| Crystal | Symmetry | Functional | Remark | Energy of mixing from InN and AlN in the F-43m structure [meV/atom] |
|---|---|---|---|---|
| ordered Al<sub>0.75</sub>In<sub>0.25</sub>N | P-43m, #215 | DFT (PBE) | doubtful: it includes the strain energy of another functional's geometry | 60.14 |